Calculated properties

DFT-r2SCAN gives Cm3Os2O10 [P-1] a formation energy relative to the convex hull of 0.0 meV/atom, a cohesive energy (E_coh) of 6.12 eV per atom, a Fermi-level density of states of 0.06 per eV per atom, a γ_band of 0.18 ×10⁻⁴ k_B/K per atom, a ρ of 11.3 g/cm^3 and a net magnetisation of 0.00 μB per formula unit.